| Crystal | Symmetry | Functional | Remark | Result | experimental value |
|---|---|---|---|---|---|
| vacancy-ordered double perovskite Cs2HfI6 | - | r²SCAN+rVV10 | - | m_e* 1.20 m₀ | - |
| Ti2Pd2Au | Cmcm | r2SCAN meta-GGA | - | Fermi-level density of states g(E_F) in the presence of SOC 0.70 per eV per atom | - |
| IrSi(101) (Pnma) on an Ag(111) (Fm-3m) substrate, coincidence cell 2 | - | r²SCAN+rVV10 | - | interfacial work of separation 2.35 J/m2; shortest distance across the interface 2.44 Å; contact potential difference Φ(film) − Φ(substrate) 0.605 eV | - |
| CrNbMoO6 | C2/c | r²SCAN+U shifted to the HSE06 gap | - | long-wavelength limit of the optical refractive index n_∞ 2.62; high-frequency dielectric constant ε_∞ 6.88; n(589 nm) 2.71; static electronic birefringence 0.179; birefringence at 589 nm 0.463; direct-transition absorption onset at α = 1 × 10⁴ cm⁻¹ 1.44 eV | - |
| KAgH3 | I4/mmm | DFT (PBEsol) | - | Voigt–Reuss–Hill shear modulus 13.98 GPa; Young's modulus (Voigt–Reuss–Hill average) 33.61 GPa; C11 49.20 GPa; C12 3.99 GPa; C13 8.47 GPa; C33 30.93 GPa | - |
| Fe3C | P6322 | r2SCAN meta-GGA | - | magnetization M 1.75 μB per atom | Fe3C (cementite, Pnma): saturation moment per atom = 1.2 μB (291 K, average per Fe atom at 18 C) |
| Mo3Se4S2 | P3m1 | r²SCAN+SOC | The undoped crystal's own electrons and holes change the coefficient by 10 μV/K or more up to 10¹⁸ per cm³ at 600 K and up to 10¹⁹ at 900 K, and the second set's often at heavier doping and lower temperature too. Those values, of which some even have their sign reversed, hang on the gap, and on giving electrons and holes the same relaxation time. r2SCAN usually makes a gap too narrow. HSE06 gives these bands a gap of 0.83 eV | 300 K conductivity-to-relaxation-time ratio (undoped) 7.7e-05 ×10¹⁸ per Ω m s; 600 K conductivity-to-relaxation-time ratio (undoped) 0.033 ×10¹⁸ per Ω m s; 900 K conductivity-to-relaxation-time ratio (undoped) 0.31 ×10¹⁸ per Ω m s | - |
| Hf2RhCu | P4/mmm | r2SCAN meta-GGA | - | hafnium 5d density of states at the Fermi energy per eV per hafnium atom 0.96; rhodium 4d density of states at the Fermi energy per eV per rhodium atom 0.39; copper 3d density of states at the Fermi energy per eV per copper atom 0.19 | - |